Calculated properties

- Fr₂CuAgSO₃ (Cm, #8): AM05+U cell volume 448.1 Å³, number of atoms in the cell 16
- RuNiAl₂ (Fm-3m, #225): DFT-r2SCAN cell volume (16 atoms) 200.2 Å³, volume per atom 12.51 Å³
- orthorhombic neodymium ferrite: PBE+U unit cell volume 244.0 Å³, number of atoms in the cell 20, volume per atom 12.20 Å³
- BaSrAg2Zn2 (P-3m1): PET-OMAD-S (machine-learned potential) conventional cell volume 158.1 Å³, number of formula units Z 1
- ordered AlP₀.₂₅As₀.₇₅ (I-42m, #121): GFN1-xTB (tight binding) unit cell volume 344.8 Å³, number of atoms in the cell 16
- monoclinic Ba₂BiTaO₆: DFT-PBE volume of the unit cell (Z = 2) 321.5 Å³
- Cd2SbAsS4Br2 (Cm): DFT-PBEsol cell volume 466.8 Å³, number of atoms in the cell 20, volume per atom 23.34 Å³
- RuSb (Pnma, #62): SevenNet-0 (machine-learned potential) volume of the conventional unit cell (Z = 4) 151.5 Å³